We ran DFT-r2SCAN on Ho3Os4Si13 (Pm-3n) (remark: 4f levels left out) and found that its calculated VBM–CBM gap is 0.00 eV.
When the (11-20) surface of BaPt3 (R-3m) (9.1 Å film) is calculated with HSEsol+SOC, the calculated VBM–CBM gap is 0.00 eV.
When CsLiCdF4 (P21/m) is calculated with DFT-HSE06, the calculated VBM–CBM gap is 6.56 eV.
We ran DFT-HSE06 on lead mercury tin selenide (Pb$_{2}$HgSn$_{3}$Se$_{6}$) (C2/m) (-1% uniaxial strain along [010]) and found that its calculated VBM–CBM gap is 0.49 eV.